DFT results

Within r2SCAN+D3(BJ)-ATM, Al2AgS4 (space group #111) (ε_biax = +1.5% in the (001) plane) is found to have a computed bandgap of 0.0 eV.
FeBaNaH6 (space group #216) was studied in r2SCAN shifted to the HSE06 gap, where its long-wavelength limit of the optical refractive index n_∞ equals 1.80, its high-frequency dielectric constant equals 3.26, its 589 nm refractive index equals 1.84, its V_d equals 30, its direct optical absorption onset E_onset at 1 μm⁻¹ equals 3.42 eV and its computed blueshift of the absorption onset from the bandgap equals 0.29 eV.
Within DFT (r2SCAN), In4Ag9Ba (space group #140) is found to have a worst-axis ρ_0λ of 21.8 ×10⁻¹⁶ Ω m².
Within DFT (r2SCAN), GaRu5Y6 (space group #71) is found to have a principal EFG component V_zz at the Ga site of 1.41 ×10²¹ V/m², a gallium electric field gradient (EFG) asymmetry parameter of 0.09, a magnitude of the Ga quadrupole coupling constant of 5.84 MHz and a frequency of the uppermost Ga NQR line of 2.92 MHz.
Within r2SCAN+rVV10 with HSE06 band edges, trirutile Bi2MgO6 (100)/tetragonal SnO2 (100) is found to have a valence-band offset (Bi2MgO6 minus SnO2) of -0.0394 eV and a conduction-band offset (Bi2MgO6 minus SnO2) of -1.82 eV.
CrTi7 (space group #65) was studied in DFT (PBEsol) (remark: without LO-TO splitting), where its ω_max(Γ) equals 267 1/cm.
HfTeSe4 (space group #10) was studied in r2SCAN+rVV10, where its electron effective mass parallel to the layers equals 0.18 mₑ, its electron density-of-states effective mass equals 0.26 mₑ, its conduction band effective density of states N_c at 300 K equals 3.3e+18 cm^-3, its gap to the next-higher conduction band equals 0.34 eV, its valence-band hole effective mass equals 0.31 mₑ and its hole mass m_h along the layers equals 0.24 mₑ.
Within r2SCAN+rVV10, MoBa2O5 (space group #62) is found to have a mass density of 6.23 g/cc, an energy above the convex hull of competing phases of -35 meV/atom and a cohesion energy of 5.97 eV/atom.